Computed values

MS1 gives Nb3CrC4 in Pm-3m (-2% biaxial strain in the (001) plane) a density of states within about 0.2 eV of the Fermi level of 0.286 states/eV per atom, a spin polarisation near the Fermi level of -3.66 %, a largest spin moment on one atom of 2.288 μB, an energy relative to the unstrained cell of 21.49 meV/atom and a mean in-plane stress, positive in tension of -16.70 GPa.

r2SCAN + spin-orbit coupling gives RbPd(SO4)2 in P-1 a magnetic anisotropy constant of 0.42 MJ/m³, a magnetic anisotropy energy of 0.46 meV per magnetic atom and a spin magnetisation of 0.07 T.

r2SCAN+rVV10 shifted to the HSE06 gap predicts that Rb2AsCl5 in I4mm has a refractive index at long wavelengths of 1.83, an electronic permittivity of 3.33, a refractive index at 589 nm of 1.88, a birefringence at long wavelengths of 0.172, a birefringence at 589 nm of 0.206 and a Abbe number of 21.

r2SCAN meta-GGA gives TiPd5Ag2 in I4/mmm a mean Bader charge (Ti) of 1.60 e, a mean Bader charge (Pd) of -0.35 e and a mean Bader charge (Ag) of 0.08 e.